Task: estimate the DFT-r2SCAN result for RhRuLaSi2 (I-4m2).
Answer: energy above hull 0.0 meV/atom, cohesive energy 6.06 eV/atom, states at Fermi level 0.47 per eV per atom, unenhanced Sommerfeld coefficient 5.50 mJ/(mol K²) and density 7.47 g/cm³

Q: What does DFT-r2SCAN give for Al3Mn2La (P6/mmm)?
A: The energy above hull is 0.0 meV/atom, the cohesive energy is 3.93 eV/atom, the states at Fermi level is 0.38 per eV per atom, the unenhanced Sommerfeld coefficient is 5.46 mJ/(mol K²) and the density is 4.80 g/cm³.

Q: What does DFT-r2SCAN give for Ti2In5 (P4/mbm)?
A: The energy above hull is 0.0 meV/atom, the cohesive energy is 3.30 eV/atom, the states at Fermi level is 0.37 per eV per atom, the unenhanced Sommerfeld coefficient is 6.09 mJ/(mol K²) and the density is 7.37 g/cm³.

Task: estimate the DFT-r2SCAN result for SrCrRhP2 (I-4m2).
Answer: energy above hull 0.0 meV/atom, cohesive energy 4.47 eV/atom, states at Fermi level 0.34 per eV per atom, unenhanced Sommerfeld coefficient 4.05 mJ/(mol K²) and density 5.46 g/cm³

Task: estimate the DFT-r2SCAN result for Y2Rh5AlB2 (P4/mbm).
Answer: energy above hull 0.0 meV/atom, cohesive energy 6.06 eV/atom, states at Fermi level 0.27 per eV per atom, unenhanced Sommerfeld coefficient 6.5 mJ/(mol K²) and density 8.72 g/cm³

Task: estimate the r2SCAN+U+rVV10 result for FeCu2Br6 (C2/c).
Answer: energy above hull 92 meV/atom, states at Fermi level 0.30 per eV per atom, unenhanced Sommerfeld coefficient 6.39 mJ/(mol K²) and density 4.39 g/cm³

Task: estimate the DFT-r2SCAN result for PtCoHf4 (I422).
Answer: energy above hull 70 meV/atom, cohesive energy 6.47 eV/atom, states at Fermi level 0.75 per eV per atom, unenhanced Sommerfeld coefficient 10.62 mJ/(mol K²), density 14.12 g/cm³ and formation energy with spin-orbit coupling -0.502 eV/atom

Task: estimate the DFT-r2SCAN result for In2Pt8As (P4/mmm).
Answer: energy above hull 0.0 meV/atom, cohesive energy 5.24 eV/atom, states at Fermi level 0.49 per eV per atom, unenhanced Sommerfeld coefficient 12.9 mJ/(mol K²), density 17.24 g/cm³ and formation energy with spin-orbit coupling -0.376 eV/atom